| compound | symmetry | system | method | remark | result | expt. |
|---|---|---|---|---|---|---|
| tetragonal LaPPt2Sn | P4/nmm | - | r2SCAN meta-GGA | - | calculated E_gap with SO coupling 0.00 eV | - |
| orthorhombic MgRh2Y2 | Immm | at 1.5 GPa | r2SCAN meta-GGA | - | lowest ω_opt(Γ) (< 0 if imaginary) 106.0 cm^-1 | - |
| tetragonal CdMgS4Zn2 | I-42m | - | r2SCAN+rVV10 | doubtful: it includes the strain energy of another functional's geometry | ΔHf -1.1 eV/atom | - |
| Nb2WCo5 | Imm2 | - | HSE06 hybrid DFT | - | calculated VBM–CBM gap 0.0 eV | - |
| tetragonal In12La3Ti | P4/mmm | - | r2SCAN meta-GGA | - | number of electrons in occupied 5d states per La atom 2.5; DOS-weighted average of E − EF over occupied La 5d states -2.10 eV; number of electrons in occupied 4f states per La atom 0.1; DOS-weighted average of E − EF over occupied La 4f states -1.12 eV; number of electrons in occupied 3d states per Ti atom 2.9; DOS-weighted average of E − EF over occupied Ti 3d states -1.23 eV | - |
| orthorhombic CdMgNp2O8 | Cmmm | - | r2SCAN meta-GGA | - | energy above the hull (EAH) 8 meV atom⁻¹; crystal binding energy relative to isolated atoms 5.60 eV/atom; calculated density 7.76 g/cc; formation energy per atom including spin-orbit coupling -2.790 eV/atom | - |
| monoclinic BiInPSr2 | P21/m | - | r2SCAN+rVV10 | - | main component Vzz of the EFG tensor at In -12.8 ×10²¹ V/m²; (Vxx − Vyy)/Vzz at the In site 0.42; magnitude of the In quadrupole coupling constant 240 MHz; In NQR frequency ν_NQR (highest line) 39.3 MHz; main component Vzz of the EFG tensor at Bi -41.5 ×10²¹ V/m²; (Vxx − Vyy)/Vzz at the Bi site 0.07 | - |
| tetragonal IrRu2Sc3 | P4/mmm | - | r2SCAN meta-GGA | - | unscreened plasma energy of the conduction electrons 6.56 eV; energy of the lowest plasmon mode 11.49 eV; fraction of incident sunlight absorbed by an opaque specimen 40 %; T_lum (film thickness 10 nm) 37 %; energy width ΔE of the hyperbolic window 0.00 eV; mean imaginary part of the interband dielectric function from 800 to 2500 nm 20 | - |
| Ta2Cr3Al | R-3m | - | r2SCAN meta-GGA | - | N(EF) with SOC 0.57 per eV per atom; cohesive energy including spin-orbit coupling 4.93 eV/atom | - |
| Y2Pd3AuSi4 | P-4m2 | - | r2SCAN meta-GGA | - | avg. Bader charge (Y) 1.77 e; avg. Bader charge (Pd) -1.23 e; avg. Bader charge (Au) -1.12 e; avg. Bader charge (Si) 0.32 e | - |
| monoclinic Ge3S2Se | P21/m | positive charge carriers (holes) | r2SCAN + SOC | The undoped crystal's own electrons and holes change the coefficient by 10 μV/K or more up to 10¹⁸ per cm³ at 600 K and up to 10¹⁹ at 900 K, and the second set's often at heavier doping and lower temperature too. Those values, of which some even have their sign reversed, hang on the gap, and on giving electrons and holes the same relaxation time. r2SCAN usually makes a gap too narrow. HSE06 gives these bands a gap of 0.88 eV | Seebeck coefficient S at T = 900 K and doping concentration 1e+18 cm⁻³ -103 μV K⁻¹; Seebeck coefficient S at T = 900 K and doping concentration 1e+19 cm⁻³ 348 μV K⁻¹; Seebeck coefficient S at T = 900 K and doping concentration 1e+20 cm⁻³ 238 μV K⁻¹; Seebeck coefficient S at T = 900 K and doping concentration 1e+21 cm⁻³ 90 μV K⁻¹ | - |
| monoclinic C2F4 | P21/c | - | r2SCAN+rVV10 | - | m* of holes at 4° from the c-axis 3.6 m₀; hole eff. mass (b direction) 3.9 m₀; effective mass of holes at 4° to the bc-plane normal 46 m₀ | - |
| hexagonal AgErGe | P-62m | - | r2SCAN meta-GGA | - | average Bader volume per Er atom 16.4 Å3; average Bader volume per Ag atom 20.6 Å3; average Bader volume per Ge atom 23.2 Å3 | - |
| α-Al2O3 | R-3c | - | r2SCAN+rVV10 | - | bulk modulus K 259 GPa | bulk modulus = 252 GPa (300 K, isothermal, isotropic average from single-crystal moduli) |
| Ta2Pd3Se8 | Pbam | Se vacancy, site 4h at 0.07 0.38 0.5, in the growth that favours it most | r2SCAN with HSE06 band edges | further charges may be stable | E_f(q = +2, EF = E_VBM) 1.49 eV; E_f(q = +1, EF = E_VBM) 1.00 eV; E_f(q = 0, EF = E_VBM) 1.33 eV | - |
| Tm0.25Ca0.75Ni2Ge2 | I4/mmm | random solid solution | r2SCAN meta-GGA | - | ΔHf -0.6 eV/atom | - |
| triclinic ZnCm2(SO4)2(TeO3)2 | P-1 | - | r2SCAN meta-GGA | - | me* 8.20 m₀ | - |
| rhombohedral AsBi4Ga2In3 | R3m | on the lattice of In3Ga2AsSb4 | HSE06 hybrid DFT | - | calculated VBM–CBM gap 0.0 eV | - |
| cubic CuGaIrTi | F-43m | - | r2SCAN meta-GGA | - | intraband plasma frequency 4.07 eV; Fermi velocity vF (rms) 3.33 ×10⁵ m/s; electrical resistivity times electron MFP 10.5 ×10⁻¹⁶ Ω m² | - |
| tetragonal InY2Zn | P4/mmm | - | r2SCAN meta-GGA | - | energy width ΔE of the hyperbolic window 0.05 eV; mean imaginary part of the interband dielectric function from 800 to 2500 nm 18 | - |
| monoclinic NiC4O4·4H2O | C2/c | - | r2SCAN+U+rVV10 | - | paramagnetic Curie–Weiss temperature -1.3 K | - |
| hexagonal In2Sr | P63/mmc | - | r2SCAN meta-GGA | - | ρλ along the worst axis 203 ×10⁻¹⁶ Ω m² | - |
| cubic Mg2NOSc6 | Fm-3m | - | r2SCAN meta-GGA | - | absorptive part of the interband relative permittivity at 3 eV 15; absorptive part of the interband relative permittivity at 5 eV 6.5 | - |
| Zr6CuAs2 | P-62m | (10-10) surface, 19.2 Å film | HSE06 hybrid DFT | - | vacuum work function 3.6 eV | - |
| monoclinic Cu2GeSe3 | Cc | Se_Ge, in the growth that favours it most | r2SCAN with HSE06 band edges | further charges may be stable | E_f(q = 0, EF = E_VBM) 3.29 eV; E_f(q = -1, EF = E_VBM) 3.43 eV; E_f(q = -2, EF = E_VBM) 3.84 eV | - |
| rhombohedral ordered MgS0.2Se0.8 | R3m | - | r2SCAN-L | - | ΔHf -1.4 eV/atom | - |
| rhombohedral I2Mg5O12 | R-3 | - | r2SCAN meta-GGA | - | modulus of rigidity (G) 78 GPa; tensile modulus 197 GPa | - |
| trigonal Ag2KRbSe2 | P-3m1 | - | optPBE-vdW | - | lowest ω_opt(Γ) (< 0 if imaginary) 43.57 cm^-1 | - |
| (110) tetragonal PdRuZr4 surface | I422 | - | r2SCAN meta-GGA | - | vacuum work function 3.1 eV | - |
| Cs3(B12H12)Br | R-3m | (11-20) surface, ending in half a plane of Cs over 2 H, from the bulk band edges | HSE06 hybrid DFT | - | valence band maximum below the vacuum level 6.0 eV | - |
| monoclinic CrFe3V4 | C2 | - | r2SCAN meta-GGA | - | calculated density 7.540 g/cc; average nearest-neighbour interatomic distance 2.419 Å; length of lattice vector a 4.898 Å; b lattice parameter 8.211 Å; cell length c 4.897 Å; cell angle beta (conventional cell) 108.8 degrees | - |
| monoclinic CoF6Rh | C2 | - | r2SCAN+U | - | energy above the hull (EAH) 10 meV atom⁻¹; calculated density 4.87 g/cc | - |